Calculated properties

When ordered PbS0.5Se0.5 [R-3m, #166] is calculated with PET-OMat-S (machine-learned potential), the cell volume V (hexagonal axes) is 342.2 Å³ and the number of atoms in the cell is 12.
When Li2SrMgP2 [P3m1, #156] is calculated with r²SCAN, the volume of the unit cell (Z = 1) is 116.6 Å³.
When TiPd5Si4 [P4/mmm, #123] is calculated with BEEF-vdW, the volume of the conventional unit cell is 148.0 Å³ and the number of formula units Z is 1.
We ran GGA-PBE on CaLa2Te4 [R-3m, #166] and found that its volume of the unit cell (hexagonal axes, 21 atoms) is 833.1 Å³.
When Pd2Ni3In3 [P-62m, #189] is calculated with MACE-MPA-0 (machine-learned potential), the cell volume (Z = 1) is 132.5 Å³.
When AgLaY [Cmcm, #63] is calculated with r²SCAN, the volume of the unit cell is 341.2 Å³ and the number of formula units Z is 4.
We ran HSE on CaTa2O6 [Pnma] and found that its unit cell volume is 447.8 Å³ and its number of atoms in the cell is 36.
We ran DFT-LDA on Ag2Sb [Fm-3m] and found that its conventional cell volume is 258.7 Å³ and its number of formula units Z is 4.
When YMoN3 [Ama2, #40] is calculated with r2SCAN+rVV10, the cell volume is 289.6 Å³ and the number of atoms in the cell is 20.
We ran GGA-PBEsol on HfSiO4 [Cmmm] and found that its volume of the unit cell (Z = 2) is 121.2 Å³ and its volume per atom is 10.10 Å³.
We ran optB88-vdW on α-alane (AlH3) and found that its unit cell volume (hexagonal axes) is 203.8 Å³ and its number of formula units Z is 6.
We ran r²SCAN on scheelite-type RbOsO4 and found that its volume of the unit cell is 453.4 Å³, its number of atoms in the cell is 24 and its volume per atom is 18.89 Å³.
We ran r²SCAN on beta-ZnP2 and found that its conventional cell volume is 470.9 Å³ and its number of atoms in the cell is 24.
When Zn2PdPt3Si4 [C2, #5] is calculated with GGA-PBEsol, the unit cell volume (20 atoms) is 317.1 Å³.
When Xe [Fm-3m, #225] is calculated with HSE06+D3, the conventional cell volume is 287.3 Å³ and the number of atoms in the cell is 4.
When monoclinic KO3Cl is calculated with LAK, the unit cell volume (10 atoms) is 161.9 Å³.